When a cadmium-on-magnesium antisite defect (Cd_{Mg}) in MgCdGe2As4 [I-4, no. 82] (in the growth limit that most favours this defect) is calculated with r2SCAN+rVV10 with HSE06 band edges, the formation energy with Fermi level at valence band top (charge 0) is -0.01 eV.